Computed values

PdCoSn [No. 129]; DFT-LDA (remark: other calculations of this phase find no net moment); M<sub>tot</sub>: 0.83 μB per formula unit
TmScPt<sub>4</sub>Sn<sub>2</sub> [No. 123]; DFT (PBE) (remark: 4f moments left out); net magnetic moment: 0.00 μB per formula unit
L12 Pt<sub>3</sub>Sn; r2SCAN+rVV10; net moment per formula unit: 0.00 μB
full-Heusler ScPt<sub>2</sub>Sn; DFT (r2SCAN); total magnetic moment: 0.00 μB per formula unit
MnTe<sub>2</sub>S<sub>6</sub> [No. 12]; r2SCAN+rVV10; net magnetic moment: 0.00 μB per formula unit
BaSr3Ag [Cm]; DFT (r2SCAN); net moment per formula unit: 0.37 μB
TiMnPt<sub>2</sub>Si<sub>2</sub> [No. 31]; DFT (r2SCAN); total magnetic moment: 3.28 μB/formula unit
NaNpBr<sub>5</sub> [No. 15]; r2SCAN+rVV10; magnetic moment: 0.00 μB per formula unit
Al<sub>2</sub>SnTe<sub>4</sub> [No. 166]; DFT (PBEsol); total spin moment per formula unit: 0.00 μB
Na<sub>2</sub>Cu<sub>2</sub>MgSi<sub>2</sub>Se<sub>6</sub> [No. 5]; r2SCAN+rVV10; net moment: 0.00 μB/formula unit
tin monoxide (SnO) [No. 198]; DFT (r2SCAN); magnetic moment: 0.00 μB per formula unit
MgSbSiF<sub>9</sub> [No. 161]; r2SCAN+rVV10; magnetic moment: 0.00 μB/formula unit